DFT results

Formula, Space group, System, Method, "Constant-volume heat capacity at 298 K (r2SCAN, harmonic approximation) [J/(mol K)]", measured
lead sulphate (PbSO₄), Cmcm, element: Pb, "r2SCAN, harmonic, at constant volume", 102.6, "PbSO4 (orthorhombic, Pnma): heat capacity 103.2 J/(mol K) (298 K)"